Computed values

* rutile titanium(IV) oxide: DFT (PBE) mean electronic dielectric constant ε∞ 7.926, isotropically averaged refractive index n(λ → ∞) 2.815 [experimental value: electronic permittivity 7.3 (rutile, square of refractive index), refractive index 2.7 (rutile, pigment)]
* Sr4Te3S in Pm-3m: DFT (PBEsol) mean electronic dielectric constant ε∞ 5.936, isotropically averaged refractive index n(λ → ∞) 2.436, optical anisotropy Δn (ne − no) 0.000